First-principles data

Q: What does r²SCAN give for the (10-11) surface of sederholmite (NiSe) (terminated by a half-occupied layer of Ni, with Se beneath)?
A: The γ_surf is 0.70 J m⁻².